According to GGA-PBEsol, ZnRu5Ta4 in P4/mmm has a cell volume (10 atoms) of 150.5 Å³ and a volume per atom of 15.05 Å³.
According to PET-OMat-S (machine-learned potential), WC-type TaAs has a conventional cell volume (Z = 1) of 35.25 Å³.
According to r²SCAN, LuRbF4 in R-3m has a cell volume V (hexagonal axes) of 297.5 Å³ and a number of atoms in the cell of 18.
According to GGA-PBEsol, ordered InP0.5As0.5 in P3m1 has a volume of the conventional unit cell of 213.0 Å³ and a number of atoms in the cell of 8.
At the r²SCAN level, CsCa3Nb4O13 in Pmc21 shows a cell volume V (42 atoms) of 586.3 Å³.
At the GGA-PBEsol level, SnO2 in P6222 shows a cell volume (Z = 3) of 203.6 Å³.
At the r2SCAN+rVV10 level, CuK3O2F2 in Cmcm shows a unit cell volume of 546.9 Å³, a number of formula units Z of 4 and a volume per atom of 17.09 Å³.
According to GGA-PBEsol, CdZnMg4O6 in C2/m has a conventional cell volume of 241.2 Å³ and a number of atoms in the cell of 24.
At the r²SCAN level, BaZrAl8 in C2/m shows a volume of the conventional unit cell (Z = 2) of 414.4 Å³.
At the LDA level, Ca2Sb2O2Se3 in C2/m shows a unit cell volume (Z = 2) of 373.8 Å³ and a volume per atom of 20.77 Å³.
At the GGA-PBEsol level, PbYbS2 in R-3m shows a cell volume (hexagonal axes) of 283.9 Å³, a number of formula units Z of 3 and a volume per atom of 23.66 Å³.
According to SOGGA11, In5PAs4 in I-4m2 has a unit cell volume of 568.5 Å³, a number of formula units Z of 2 and a volume per atom of 28.43 Å³.